| Crystal | Method | Result |
|---|---|---|
| BaCu₂S₂ (001) with a CoSn₂ (101) overlayer | r²SCAN+rVV10 | minimum atom–atom distance between film and substrate 2.27 Å; dipole-induced potential shift at the interface -0.42 eV |
| Sr₂Sn (100) with a Nb₃Au (100) overlayer | r²SCAN+rVV10 | minimum atom–atom distance between film and substrate 2.76 Å; dipole-induced potential shift at the interface 2.79 eV |
| CuAlTe₂ (110) with a Cr₂AlC (0001) overlayer | r²SCAN+rVV10 | minimum atom–atom distance between film and substrate 2.44 Å; dipole-induced potential shift at the interface 0.567 eV |
| TeO₂ (110) with a Si (111) overlayer | r²SCAN+rVV10 | minimum atom–atom distance between film and substrate 1.67 Å |
| WS₂ (0001) with a V (111) overlayer | r²SCAN+rVV10 | minimum atom–atom distance between film and substrate 2.25 Å; dipole-induced potential shift at the interface -0.759 eV |
| Y₂SiO₅ (111̄) with a Co₂MnSi (211) overlayer | r²SCAN+rVV10 | minimum atom–atom distance between film and substrate 1.97 Å; dipole-induced potential shift at the interface 1.46 eV |
| HfSe₂ (0001) with a TaSi₂ (0001) overlayer | r²SCAN+rVV10 | minimum atom–atom distance between film and substrate 2.74 Å; dipole-induced potential shift at the interface -0.646 eV |
| 4H SiC (101̄0) with a CuSe₂ (001) overlayer | r²SCAN+rVV10 | minimum atom–atom distance between film and substrate 2.00 Å; dipole-induced potential shift at the interface 0.07 eV |